Simulation summary

## tetragonal Au$_4$Cr in I4/m
DFT (r2SCAN) results
remark: other calculations of this phase find no net moment
magnetic moment: 4.13 μB/formula unit

## tetragonal CdFe$_6$O$_8$ in I4/m
PBE+U results
net magnetic moment per formula unit: 0.00 μB

## trigonal CsGeIO$_6$ in P312
hybrid DFT (HSE06) results
net magnetic moment: 0.00 μB/formula unit

## ZrPdGa in P-62m
DFT (r2SCAN) results
total magnetic moment: 0.00 μB/formula unit

## tetragonal Ga$_5$CoHf in P4/mmm
DFT (r2SCAN) results
magnetic moment per formula unit: 0.00 μB

## tetragonal In$_7$Au$_8$PbSe$_{16}$ in P$\bar{4}$
HSEsol results
total magnetic moment per formula unit: 0.00 μB

## GdIrSi in Pnma
DFT (PBE) results
total magnetic moment: 0.00 μB/formula unit

## monoclinic V$_7$MgO$_8$ in C2/m
DFT (r2SCAN) results
magnetic moment: 0.00 μB per formula unit

## orthorhombic Co$_5$O$_9$ in Immm
DFT (r2SCAN) results
total magnetic moment: 3.86 μB per formula unit

## cubic TlI in Fd$\bar{3}$m
r2SCAN+rVV10 results
magnetic moment: 0.00 μB per formula unit

## cubic Co$_3$Hf in Pm$\bar{3}$m
DFT (r2SCAN) results
magnetic moment: 2.75 μB/formula unit

## Cu2MgTiS4 in Pmn21
DFT (r2SCAN) results
net magnetic moment: 0.00 μB per formula unit

## LuNi5 in P6/mmm
DFT (r2SCAN) results
net magnetic moment per formula unit: 1.96 μB

## Th2Ta3O11 in Cm
DFT (r2SCAN) results
remark: the magnetic order is undecided
total spin moment: 1.00 μB/formula unit

## rhombohedral Sr$_2$NCl in R$\bar{3}$m
r2SCAN+rVV10 results
total spin moment: 0.00 μB/formula unit

## rhombohedral TlSmSe$_2$ in R$\bar{3}$m
PBEsol+U results
remark: other calculations of this phase find no net moment
net moment: 5.80 μB/formula unit

## monoclinic Ti$_5$KSe$_8$ in C2/m
DFT (r2SCAN) results
magnetic moment: 0.00 μB/formula unit

## tetragonal TaMnCuO$_4$ in P4$_3$22
PBE+U results
net magnetic moment per formula unit: 0.00 μB

## orthorhombic VOTe in Cmmm
DFT (PBE) results
remark: another spin order may be lower
magnetic moment per formula unit: 1.40 μB

## OsRhIr2Al4 in P4/mmm
DFT (PBE) results
net magnetic moment: 0.00 μB per formula unit

## orthorhombic NiTeO$_3$·H$_2$O in Pmn2$_1$
r2SCAN+U results
magnetic moment per formula unit: 0.00 μB

## orthorhombic AlGaLi$_2$O$_4$ in Imma
DFT (r2SCAN) results
net magnetic moment: 0.00 μB/formula unit

## orthorhombic PdMo in Pmma
DFT (r2SCAN) results
total spin moment per formula unit: 0.00 μB

## monoclinic MnLiKO$_2$ in C2/m
r2SCAN+U results
magnetic moment: 0.00 μB per formula unit

## monoclinic TiRhLiO$_4$ in Pm
DFT (r2SCAN) results
magnetic moment: 0.00 μB per formula unit

## W2MnC2 in P4/mbm
DFT (PBE) results
remark: another spin order may be lower
magnetic moment: 1.77 μB per formula unit

## tetragonal Mn$_3$CrMo$_4$ in P4/mmm
DFT (PBEsol) results
remark: doubtful
net magnetic moment: 0.18 μB per formula unit

## monoclinic Sc$_2$LaGe$_3$ in C2/m
DFT (r2SCAN) results
magnetic moment: 0.00 μB per formula unit

## tetragonal EuLa$_2$Si$_2$ in P4/mbm
DFT (r2SCAN) results
magnetic moment: 0.00 μB per formula unit

## Mg2Gd in Fd-3m
rSCAN results
remark: other calculations of this phase find no net moment
net moment: 8.51 μB per formula unit

## orthorhombic Rh$_5$SrP$_2$ in Immm
DFT (r2SCAN) results
net magnetic moment: 0.00 μB per formula unit

## K2EuSiSe5 in P21/c
optB88-vdW results
remark: in its own antiferromagnetic order
total magnetic moment: 0.00 μB per formula unit